Crystal & Space group & Case & Functional & Remark & Result \\
\hline
NbVO$_5$ & Pmn2$_1$ & (001) plane strained biaxially by +2.4% & PBEsol & without LO-TO splitting & highest Γ-point phonon frequency 978 1/cm \\
SnGe9 & I-4m2 & - & r2SCAN & - & minimum optical phonon frequency ω$_{min}$ at the Γ point (imaginary modes negative) 54.15 1/cm \\
SrNi$_2$Cu & R-3m & - & r2SCAN & - & ε′(633 nm) -3.2; Im(ε) at 633 nm 14 \\
Pm-3m CoAl (100) grown on Fm-3m CaS (100) & - & - & r²SCAN+rVV10 & this method failed a lab check: work of separation & ideal work of separation (W$_{sep}$) 2.04 J/m² \\